* PaDyN<sub>2</sub>Se (#107): HSE06 (remark: 4f levels left out) calculated least direct gap 2.64 eV, calculated band gap with spin-orbit coupling 2.31 eV, calculated least direct gap with spin-orbit coupling 2.40 eV